Simulation summary

formula & space group & theory & result \\
\hline
hcp Cr & P6$_{3}$/mmc, hexagonal & PBE & volume of the unit cell 23.74 Å³; number of atoms in the cell 2; volume per atom 11.87 Å³ \\
tetragonal Li$_{2}$AgSbS$_{4}$ & I$\bar{4}$2m, tetragonal & MACE-MPA-0 (machine-learned potential) & volume of the unit cell 366.8 Å³; number of formula units Z 2 \\
tetragonal KNa$_{2}$AgO$_{2}$ & I4mm, tetragonal & PBE+D3 & volume of the unit cell 220.5 Å³; number of formula units Z 2; volume per atom 18.38 Å³ \\
tetragonal AgCuZnSiS$_{4}$ & I$\bar{4}$, tetragonal & SOGGA11 & volume of the unit cell (16 atoms) 315.0 Å³ \\